When CoEr₈Ga₃ [P6₃mc, no. 186] is calculated with r²SCAN, the bulk modulus is 64 GPa. When LiMoS₂ [P-1, no. 2] is calculated with HSE06+SOC, the undoped carriers of each sign (900 K) is 4e+16 per cm³. When MgFeGe2O6 [C2/c] is calculated with r2SCAN+U, the field gradient Vzz (Mg) is -1.90 ×10²¹ V/m², the field gradient's asymmetry (Mg) is 0.14, the quadrupole coupling size (Mg) is 9.12 MHz, the highest NQR line (Mg) is 2.73 MHz, the field gradient Vzz (Fe) is 18.0 ×10²¹ V/m² and the field gradient's asymmetry (Fe) is 0.25. We ran r²SCAN on B₄CrPr [Pbam, no. 55] (remark: 4f moments left out) and found that its log moment slope with log volume is 1.74 and its hydrostatic bulk modulus is 186 GPa. When CoNb₄Si(2 1 1) [P4/mcc, no. 124] (no spin) is calculated with r²SCAN, the work function is 4.27 eV. When nickel monosilicide [Pmmn, no. 59] (+5.4% shear strain between [010] and [100]) is calculated with optB86b-vdW, the calculated band gap is 0.00 eV. Measurements on unstrained NiSi (Pnma) find a band gap of 0 eV (metallic, no gap). When a neutral arsenic vacancy defect (site 1 of 2) in As₂BiLa₄Se [P2/m, no. 10] (32-atom cell, from the pure elements) is calculated with PBEsol, the defect formation energy is 3.87 eV. When PdSr [Cmcm, no. 63] is calculated with r²SCAN, the shear modulus is 20.8 GPa, the Young's modulus is 53.6 GPa, the Poisson ratio is 0.29, the density is 5.94 g/cm³, the hydrostatic bulk modulus is 42.6 GPa and the universal anisotropy index is 0.32. We ran r²SCAN on BaBiO₆SrY [F-43m, no. 216] and found that its energy above hull is 52 meV/atom, its cohesive energy is 5.35 eV/atom, its density is 6.58 g/cm³ and its formation energy with spin-orbit coupling is -2.573 eV/atom. We ran r2SCAN+rVV10 on Ir₃S₈ [R-3, no. 148] and found that its calculated band gap is 0.06 eV. We ran r2SCAN+rVV10 on amorphous Si-B-Al-O (cation ratio Si:B:Al = 50:45:5) (remark: a learned potential made the glass; the cells have voids) and found that its density is 2.11 g/cm³. We ran r²SCAN on CrW₄ [I4/mmm, no. 139] and found that its net moment is 0.00 μB/atom. We ran r²SCAN on Al₅Au₃Zr₂ [Cmc2₁, no. 36] and found that its nearest neighbours (Au–Al) is 2.51 Å, its nearest neighbours (Zr–Au) is 2.80 Å and its nearest neighbours (Zr–Al) is 2.95 Å. When CuF₇Os [Imma, no. 74] is calculated with r2SCAN+U, the net moment is 0.00 μB/atom. We ran r²SCAN on Ba₂GaGe [P2₁/m, no. 11] and found that its shear modulus is 18.7 GPa, its Young's modulus is 46.2 GPa, its Poisson ratio is 0.23, its density is 5.04 g/cm³, its hydrostatic bulk modulus is 28.0 GPa and its universal anisotropy index is 0.69. We ran rev-vdW-DF2 on AlNi₂Zr [Fm-3m, no. 225] and found that its energy of formation is -0.63 eV/atom. We ran PET-MAD-S 1.6 (machine-learned potential) on Ag₂BeGeS₄ [I-4, no. 82] (+3.38% shear strain between [110] and [001]) and found that its energy relative to the unstrained cell is 1.815 meV/atom and its shear stress is 0.872 GPa. When CrRh₄ [I4/m, no. 87] is calculated with r²SCAN, the states at the Fermi level is 0.90 per eV per atom. When conduction electrons in Na₂S₄O₆·2H₂O [C2, no. 5] is calculated with r2SCAN+SOC, the Seebeck coefficient at 900 K (doping 1e+18 per cm³) is -734 μV/K, the Seebeck coefficient at 900 K (doping 1e+19 per cm³) is -535 μV/K, the Seebeck coefficient at 900 K (doping 1e+20 per cm³) is -335 μV/K and the Seebeck coefficient at 900 K (doping 1e+21 per cm³) is -125 μV/K. When Ca4IrAg [C2/c] is calculated with r²SCAN, the mean Bader charge (Ca) is 1.18 e, the mean Bader charge (Ir) is -2.49 e and the mean Bader charge (Ag) is -2.25 e. When CuCo2F9 [C2] is calculated with r2SCAN+U, the shear modulus is 48.1 GPa, the Young's modulus is 125 GPa, the Poisson ratio is 0.30, the density is 3.62 g/cm³, the hydrostatic bulk modulus is 104 GPa and the universal anisotropy index is 3.7. We ran r2SCAN+rVV10 on Im-3m Fe(110) on P42/mnm ZnF2(101), fit 3 and found that its shortest distance across is 1.96 Å and its interface dipole is -0.456 eV. We ran the study of adsorption in the RPA (on RPBE's orbitals and structures) on the (10-14) surface of CaTaN2 [R-3m] (sites: 2) and found that its energy of CO on one atom less that at its best other site, in the RPA is 0.28 eV. We ran r2SCAN shifted to the HSE06 gap on La₂N₅PuTa [Cmc2₁, no. 36] and found that its refractive index at long wavelengths is 2.90, its electronic permittivity is 8.41, its refractive index at 589 nm is 3.22, its birefringence at long wavelengths is 0.258, its birefringence at 589 nm is 0.518 and its onset of direct absorption at 1 per μm is 1.75 eV. We ran r²SCAN on CaSr₂Zn₃ [P4/mmm, no. 123] and found that its electrons per atom (filled shells, Zn 3d) is 10 and its band centre from the Fermi level (filled shells, Zn 3d) is -7.19 eV. We ran r²SCAN on the (211) surface of MgZrCu4 [F-43m] and found that its surface energy is 1.75 J/m2. When bixbyite diindium trioxide [Ia-3, no. 206] is calculated with PBE0, the lattice constant a is 10.136 Å. Measurements on In2O3 (Ia-3) find a = 10.118 Å (bcc cubic). When Pd2Pt8Sb [C2/m] is calculated with r²SCAN, the electrons per atom (filled shells, Pd 4d) is 9.3, the band centre from the Fermi level (filled shells, Pd 4d) is -2.66 eV, the electrons per atom (filled shells, Pt 5d) is 9.0, the band centre from the Fermi level (filled shells, Pt 5d) is -3.29 eV, the electrons per atom (filled shells, Sb 5s) is 1.6 and the band centre from the Fermi level (filled shells, Sb 5s) is -10.88 eV. When Cu₂TiZn₃ [P4/mmm, no. 123] is calculated with r²SCAN, the plasma frequency is 5.37 eV, the rms Fermi velocity is 6.76 ×10⁵ m/s, the resistivity times mean free path is 12.3 ×10⁻¹⁶ Ω m², the lowest plasma frequency is 3.61 eV, the highest plasma frequency is 6.06 eV and the resistivity times mean free path along best axis is 9.76 ×10⁻¹⁶ Ω m². We ran r2SCAN+U on Br₅RbU [C2/c, no. 15] and found that its calculated band gap is 1.87 eV. We ran PBEsol on RuTa₁₅ [Pm-3m, no. 221] and found that its volume is 17.4 Å³/atom. When B₃Mn₄ [Pnma, no. 62] is calculated with r²SCAN, the mean Bader charge (Mn) is 0.59 e and the mean Bader charge (B) is -0.79 e.